Computed values

formula, symmetry, case, functional, remark, result, measured
CsEuW₂O₈ (cesium europium tungsten oxide), "C2/c, No. 15", -, HSE06, -, calculated E_gap 2.98 eV, -
TeSeO₄, "Pnma, No. 62", -, HSE06, -, calculated Eg^dir 4.54 eV; calculated SOC-corrected band gap 4.41 eV; calculated density 4.52 g/cm3; decomposition energy ΔEd (compound minus competing phases) 13 meV atom⁻¹, TeSeO4 (Cc): density = 4.927 g/cm³ (X-ray diffraction)
Rb2TaCl6, I4/mmm, -, r2SCAN+rVV10, -, electron effective mass for density of states calculations 2.8 m_0; CB effective density of states at 300 K 1.2e+20 cm^-3; energy offset of the next same-spin conduction band 0.05 eV; hole mass 43 m_0; effective hole mass for density of states calculations 14 m_0; effective density of states in the valence band at 300 K 1.3e+21 cm^-3, -
B2 AuMg, "Pm-3m, No. 221", "biaxial ε∥ = +1.5%, (001) plane", PBEsol, -, lowest optical phonon frequency at Γ (imaginary shown as negative) 199.2 cm-1, -
La₂GeNbN₅, "Cmc2₁, No. 36", -, r2SCAN, -, energy separation ΔE to the next valence band 0.00 eV, -
cubic Na₂S(110) contacted by δ-NbN(100), -, -, r2SCAN+rVV10 with HSE06 band edges, this method failed a lab check: a barrier's change between two metals on one substrate, n-SBH 0.47 eV; p-SBH 3.12 eV, -
CdHg₂ZnS₄ (cadmium mercury zinc sulfide), "P3m1, No. 156", "(11-20) facet, 6.1 Å slab", r2SCAN+rVV10, -, calculated E_gap 1.83 eV, -
Mn-Rh-Zn compound MnRh₃Zn₄, "P4/mmm, No. 123", -, r2SCAN, -, real relative permittivity (n² − k²) at 633 nm -2.1; ε2 at 633 nm 20, -
Pd(IO3)2, Pbca, "Cl on O's site, site 8c at 0.12 0.68 0.61, in equilibrium with the phases into which the crystal would decompose", r2SCAN+rVV10 with HSE06 band edges, -, defect formation enthalpy with the Fermi energy at midgap 2.21 eV, -
Zr6GeSb2, P-62m, -, r2SCAN, -, B0 122 GPa, -
CaYCuS3, Cmcm, -, r2SCAN + spin-orbit coupling, -, "S (undoped, τ ∝ 1/DOS, 900 K) -792 uV/K", -
ZrRu₄Zn₂Ge (zirconium ruthenium zinc germanide), "P4/mmm, No. 123", -, r2SCAN, -, lightness (L*) 72; a* (CIELAB colour) 1; colour coordinate b* -3; chroma C* 3, -